First-principles data

Sr₂AgCuS₂F₂ (P-4m2) was studied in evGW0@r2SCAN, where its calculated minimum direct band gap equals 2.446 eV and its median of the optical transition energies equals 7.453 eV.